Computed values

When Cu3Ni (space group Pm-3m, No. 221) is calculated with PBEsol+DMFT at 600 K with a fixed double counting, the magnetic ions' share of the states at the poorer edge of the gap by DMFT, taken as 0 if there is no gap or a wide band sets it is 0.00 % and the electronic heat capacity coefficient by DMFT is 5.6 mJ/(mol K²). We ran PBEsol+DMFT at 600 K with a fixed double counting on GaCr4GeC2 (space group P-6m2, No. 187) (double counting: fixed, bands: pbesol, kelvin: 600) and found that its magnetic ions' share of the states at the poorer edge of the gap by DMFT, taken as 0 if there is no gap or a wide band sets it is 0.00 % and its electronic heat capacity coefficient by DMFT is 32 mJ/(mol K²). We ran r2SCAN+DMFT at 600 K with a fixed double counting on CoFe3Nd2Si4 (space group P4/nmm, No. 129) (double counting: fixed, bands: r2scan, kelvin: 600) (remark: 4f levels left out) and found that its magnetic ions' share of the states at the poorer edge of the gap by DMFT, taken as 0 if there is no gap or a wide band sets it is 0.00 % and its electronic heat capacity coefficient by DMFT is 51 mJ/(mol K²). When Fe2Al9 (space group P21/c) is calculated with PBEsol+DMFT at 600 K with a fixed double counting, the magnetic ions' share of the states at the poorer edge of the gap by DMFT, taken as 0 if there is no gap or a wide band sets it is 0.00 % and the electronic heat capacity coefficient by DMFT is 18 mJ/(mol K²).